{"formula": "bilayer SnCPH3O3", "xc": "r2SCAN+rVV10", "remark": "this method failed a lab check: normal stiffness", "normal stiffness [GPa/nm]": 36.2}
{"formula": "bilayer CrAsS₄", "xc": "r2SCAN+rVV10", "normal stiffness [GPa/nm]": 51.0, "interlayer sliding stiffness [GPa/nm]": 16.9, "interlayer gap between outermost atomic planes [Å]": 2.516}